Computed values

[r2SCAN+U] MoO2Te in P-1, triclinic: centroid of the phonon DOS = 277 cm^-1, Debye temperature from the mean phonon frequency = 532 K, largest gap in the vibrational density of states (VDOS) = 0 cm^-1, energy of zero-point lattice vibrations = 51.6 meV per atom, isochoric specific heat capacity (298 K) = 0.327 kJ/(kg K)
[r2SCAN+U] CrTl2NaF6 in Fm-3m, cubic: average phonon frequency of the Na atoms = 204 cm^-1, average phonon frequency of the Tl atoms = 49 cm^-1, average phonon frequency of the Cr atoms = 334 cm^-1, average phonon frequency of the F atoms = 259 cm^-1
[r2SCAN] InAg7 in Fm-3m, cubic: average phonon frequency of the Ag atoms = 101 cm^-1, average phonon frequency of the In atoms = 108 cm^-1
[r2SCAN+U] cubic perovskite CoTlF3: average phonon frequency of the Tl atoms = 56 cm^-1, average phonon frequency of the Co atoms = 208 cm^-1, average phonon frequency of the F atoms = 234 cm^-1
[r2SCAN+U] CaV2O(PO4)2 in Pnma: average phonon frequency of the Ca atoms = 192 cm^-1, average phonon frequency of the V atoms = 299 cm^-1, average phonon frequency of the P atoms = 650 cm^-1, average phonon frequency of the O atoms = 507 cm^-1
[r2SCAN] Eu(OH)I in C2/m: average phonon frequency of the Eu atoms = 87 cm^-1, average phonon frequency of the O atoms = 353 cm^-1, average phonon frequency of the H atoms = 1565 cm^-1, average phonon frequency of the I atoms = 67 cm^-1
[r2SCAN] Rb2LiCoH6 in P-3m1: average phonon frequency of the Rb atoms = 74 cm^-1, average phonon frequency of the Li atoms = 387 cm^-1, average phonon frequency of the Co atoms = 218 cm^-1, average phonon frequency of the H atoms = 1070 cm^-1
[r2SCAN] Cr3NiMg2S8 in R-3m, rhombohedral: average phonon frequency of the Mg atoms = 262 cm^-1, average phonon frequency of the Ni atoms = 204 cm^-1, average phonon frequency of the Cr atoms = 235 cm^-1, average phonon frequency of the S atoms = 254 cm^-1
[r2SCAN+U] angelellite (Fe4O3(AsO4)2) in P-1: average phonon frequency of the Fe atoms = 244 cm^-1, average phonon frequency of the As atoms = 329 cm^-1, average phonon frequency of the O atoms = 461 cm^-1
[r2SCAN+U] Cr2P3O12 in R-3c, rhombohedral: average phonon frequency of the Cr atoms = 318 cm^-1, average phonon frequency of the P atoms = 578 cm^-1, average phonon frequency of the O atoms = 477 cm^-1
[r2SCAN] KYBeF6 in P21/m: average phonon frequency of the K atoms = 112 cm^-1, average phonon frequency of the Y atoms = 205 cm^-1, average phonon frequency of the Be atoms = 725 cm^-1, average phonon frequency of the F atoms = 294 cm^-1
[r2SCAN+rVV10] Rb3OI in P6_3/mmc, hexagonal: average phonon frequency of the Rb atoms = 71 cm^-1, average phonon frequency of the O atoms = 247 cm^-1, average phonon frequency of the I atoms = 49 cm^-1
[r2SCAN] Ba3Ta4O12 in Im-3m: average phonon frequency of the Ba atoms = 120 cm^-1, average phonon frequency of the Ta atoms = 177 cm^-1, average phonon frequency of the O atoms = 418 cm^-1
[r2SCAN] AuCuF4 in P-1, triclinic: average phonon frequency of the Cu atoms = 204 cm^-1, average phonon frequency of the Au atoms = 106 cm^-1, average phonon frequency of the F atoms = 276 cm^-1
[r2SCAN] InGaS3 in P61: average phonon frequency of the In atoms = 118 cm^-1, average phonon frequency of the Ga atoms = 182 cm^-1, average phonon frequency of the S atoms = 251 cm^-1
[r2SCAN] NaYS2 in R-3m: average phonon frequency of the Na atoms = 150 cm^-1, average phonon frequency of the Y atoms = 150 cm^-1, average phonon frequency of the S atoms = 224 cm^-1
[r2SCAN] InGeIrO6 in P-31c: centroid of the phonon DOS = 386 cm^-1, Debye temperature from the mean phonon frequency = 740 K, largest gap in the vibrational density of states (VDOS) = 47 cm^-1, energy of zero-point lattice vibrations = 71.8 meV per atom, isochoric specific heat capacity (298 K) = 0.347 kJ/(kg K)
[r2SCAN] cotunnite-type SrH2 in Pnma, orthorhombic: average phonon frequency of the Sr atoms = 119 cm^-1, average phonon frequency of the H atoms = 802 cm^-1
[r2SCAN] tetragonal CuMnAs: average phonon frequency of the Mn atoms = 140 cm^-1, average phonon frequency of the Cu atoms = 122 cm^-1, average phonon frequency of the As atoms = 161 cm^-1
[r2SCAN+U] PtMnSbO6 in C2/c, monoclinic: centroid of the phonon DOS = 393 cm^-1, Debye temperature from the mean phonon frequency = 753 K, largest gap in the vibrational density of states (VDOS) = 79 cm^-1, energy of zero-point lattice vibrations = 73.0 meV per atom, isochoric specific heat capacity (298 K) = 0.350 kJ/(kg K)
[r2SCAN] X2-Sc2SiO5: average phonon frequency of the Sc atoms = 276 cm^-1, average phonon frequency of the Si atoms = 597 cm^-1, average phonon frequency of the O atoms = 478 cm^-1
[r2SCAN+rVV10] chalcopyrite InLiTe2: average phonon frequency of the Li atoms = 309 cm^-1, average phonon frequency of the In atoms = 117 cm^-1, average phonon frequency of the Te atoms = 95 cm^-1
[r2SCAN] Nd2Tc2O7 in Fd-3m: average phonon frequency of the Nd atoms = 131 cm^-1, average phonon frequency of the Tc atoms = 242 cm^-1, average phonon frequency of the O atoms = 423 cm^-1
[r2SCAN+rVV10] Bi8Te9 in R-3m: average phonon frequency of the Bi atoms = 70 cm^-1, average phonon frequency of the Te atoms = 90 cm^-1
[r2SCAN+rVV10] CaMg2SbAs in P3m1: average phonon frequency of the Ca atoms = 154 cm^-1, average phonon frequency of the Mg atoms = 232 cm^-1, average phonon frequency of the Sb atoms = 112 cm^-1, average phonon frequency of the As atoms = 139 cm^-1
[r2SCAN] AlCaAsO in P6_3mc, hexagonal: average phonon frequency of the Ca atoms = 186 cm^-1, average phonon frequency of the Al atoms = 356 cm^-1, average phonon frequency of the As atoms = 171 cm^-1, average phonon frequency of the O atoms = 393 cm^-1
[r2SCAN] rutile-type PdF2 in P42/mnm: average phonon frequency of the Pd atoms = 166 cm^-1, average phonon frequency of the F atoms = 272 cm^-1
[r2SCAN] SnZrO4 in C2/c, monoclinic: average phonon frequency of the Zr atoms = 215 cm^-1, average phonon frequency of the Sn atoms = 209 cm^-1, average phonon frequency of the O atoms = 456 cm^-1
[r2SCAN] PrPS4 in I4_1/acd, tetragonal: average phonon frequency of the Pr atoms = 104 cm^-1, average phonon frequency of the P atoms = 416 cm^-1, average phonon frequency of the S atoms = 244 cm^-1
[r2SCAN] PtNa2H4 in I4/mmm, tetragonal: average phonon frequency of the Na atoms = 156 cm^-1, average phonon frequency of the Pt atoms = 87 cm^-1, average phonon frequency of the H atoms = 1117 cm^-1
[r2SCAN] Ba3Nb2O2(PO4)4 in P-1: average phonon frequency of the Ba atoms = 87 cm^-1, average phonon frequency of the Nb atoms = 261 cm^-1, average phonon frequency of the P atoms = 641 cm^-1, average phonon frequency of the O atoms = 486 cm^-1